Computed values

formula & symmetry & theory & unit-cell volume (24 atoms) [Å³] \\
\hline
SrMg5Te5Se & Cm & PET-OMAD-S+D3(BJ) (machine-learned potential) & 603.1 \\